Calculated properties

Task: estimate the r²SCAN+rVV10 result for MgCr2Te4 (Fd-3m) (at 600 K).
Answer: phonon frequency below which 50% of the heat is carried for a grain size of 100 nm 44 cm^-1 and phonon frequency below which 90% of the heat is carried for a grain size of 100 nm 87 cm^-1

Task: estimate the r²SCAN result for Ho2Te4O11 (C2/c) (at 300 K).
Answer: phonon frequency below which 50% of the heat is carried for a grain size of 100 nm 49 cm^-1 and phonon frequency below which 90% of the heat is carried for a grain size of 100 nm 188 cm^-1

Task: estimate the r²SCAN result for zircon-type TmPO4 (at 600 K).
Answer: phonon frequency below which 50% of the heat is carried for a grain size of 100 nm 83 cm^-1 and phonon frequency below which 90% of the heat is carried for a grain size of 100 nm 286 cm^-1

Task: estimate the r²SCAN result for Zr5Ge4 (P41212) (at 300 K).
Answer: phonon frequency below which 50% of the heat is carried for a grain size of 100 nm 68 cm^-1 and phonon frequency below which 90% of the heat is carried for a grain size of 100 nm 175 cm^-1

Task: estimate the r²SCAN result for BiAlTeO6 (P312) (at 300 K).
Answer: phonon frequency below which 50% of the heat is carried for a grain size of 100 nm 105 cm^-1 and phonon frequency below which 90% of the heat is carried for a grain size of 100 nm 355 cm^-1

Task: estimate the r²SCAN result for sibirskite (CaBO2(OH)) (at 300 K).
Answer: phonon frequency below which 50% of the heat is carried for a grain size of 100 nm 91 cm^-1 and phonon frequency below which 90% of the heat is carried for a grain size of 100 nm 223 cm^-1

Task: estimate the r²SCAN result for CaZn2Ti2O7 (Imm2) (at 600 K).
Answer: phonon frequency below which 50% of the heat is carried for a grain size of 100 nm 84 cm^-1 and phonon frequency below which 90% of the heat is carried for a grain size of 100 nm 409 cm^-1

Q: What does r²SCAN+rVV10 give for ordered Sr0.8Ca0.2S (I4/mmm) (at 600 K)?
A: The phonon frequency below which 50% of the heat is carried for a grain size of 100 nm is 81 cm^-1 and the phonon frequency below which 90% of the heat is carried for a grain size of 100 nm is 141 cm^-1.

Q: What does r²SCAN give for Rb3V5O14 (P31m) (at 300 K)?
A: The phonon frequency below which 90% of the heat is carried for a grain size of 100 nm is 671 cm^-1.

Task: estimate the r²SCAN result for Y3Mg2VS8 (R-3m) (at 600 K).
Answer: phonon frequency below which 50% of the heat is carried for a grain size of 100 nm 54 cm^-1 and phonon frequency below which 90% of the heat is carried for a grain size of 100 nm 133 cm^-1

Task: estimate the r²SCAN+U result for NiSn(PO4)2 (P21/m) (at 600 K).
Answer: phonon frequency below which 50% of the heat is carried for a grain size of 100 nm 73 cm^-1 and phonon frequency below which 90% of the heat is carried for a grain size of 100 nm 181 cm^-1

Task: estimate the r²SCAN result for LiErP4O12 (C2/c) (at 600 K).
Answer: phonon frequency below which 50% of the heat is carried for a grain size of 100 nm 62 cm^-1 and phonon frequency below which 90% of the heat is carried for a grain size of 100 nm 773 cm^-1

Task: estimate the r²SCAN result for BaMgO2 (Cmcm) (at 300 K).
Answer: phonon frequency below which 50% of the heat is carried for a grain size of 100 nm 109 cm^-1 and phonon frequency below which 90% of the heat is carried for a grain size of 100 nm 394 cm^-1

Task: estimate the r²SCAN result for La2MgPtO6 (P21/c) (at 300 K).
Answer: phonon frequency below which 50% of the heat is carried for a grain size of 100 nm 64 cm^-1 and phonon frequency below which 90% of the heat is carried for a grain size of 100 nm 169 cm^-1

Task: estimate the r²SCAN+U result for CaCoP2O7 (P-1) (at 600 K).
Answer: phonon frequency below which 50% of the heat is carried for a grain size of 100 nm 102 cm^-1 and phonon frequency below which 90% of the heat is carried for a grain size of 100 nm 947 cm^-1

Q: What does r²SCAN+U give for SrNi2V2O8 (I41cd) (at 600 K)?
A: The phonon frequency below which 50% of the heat is carried for a grain size of 100 nm is 55 cm^-1 and the phonon frequency below which 90% of the heat is carried for a grain size of 100 nm is 268 cm^-1.

Q: What does r²SCAN give for Y5ScN6 (C2/m) (at 600 K)?
A: The phonon frequency below which 50% of the heat is carried for a grain size of 100 nm is 108 cm^-1 and the phonon frequency below which 90% of the heat is carried for a grain size of 100 nm is 362 cm^-1.

Q: What does r²SCAN give for LaMn2SiN (Cmcm) (at 600 K)?
A: The phonon frequency below which 50% of the heat is carried for a grain size of 100 nm is 80 cm^-1 and the phonon frequency below which 90% of the heat is carried for a grain size of 100 nm is 193 cm^-1.

Task: estimate the r²SCAN result for northupite (Na3Mg(CO3)2Cl) (at 300 K).
Answer: phonon frequency below which 50% of the heat is carried for a grain size of 100 nm 54 cm^-1 and phonon frequency below which 90% of the heat is carried for a grain size of 100 nm 197 cm^-1

Q: What does r²SCAN+rVV10 give for Cs4RuO4 (C2/m) (at 300 K)?
A: The phonon frequency below which 50% of the heat is carried for a grain size of 100 nm is 40 cm^-1 and the phonon frequency below which 90% of the heat is carried for a grain size of 100 nm is 315 cm^-1.

Task: estimate the r²SCAN result for CaZrN2 (R-3m) (at 300 K).
Answer: phonon frequency below which 50% of the heat is carried for a grain size of 100 nm 167 cm^-1 and phonon frequency below which 90% of the heat is carried for a grain size of 100 nm 336 cm^-1

Q: What does r²SCAN give for Sr4ZrN4 (P-1) (at 600 K)?
A: The phonon frequency below which 50% of the heat is carried for a grain size of 100 nm is 55 cm^-1 and the phonon frequency below which 90% of the heat is carried for a grain size of 100 nm is 190 cm^-1.

Q: What does r²SCAN give for Ho2ZnS4 (Pnma) (at 600 K)?
A: The phonon frequency below which 50% of the heat is carried for a grain size of 100 nm is 39 cm^-1 and the phonon frequency below which 90% of the heat is carried for a grain size of 100 nm is 97 cm^-1.

Q: What does r²SCAN give for DyMoB4 (Pbam) (at 600 K)?
A: The phonon frequency below which 50% of the heat is carried for a grain size of 100 nm is 105 cm^-1 and the phonon frequency below which 90% of the heat is carried for a grain size of 100 nm is 435 cm^-1.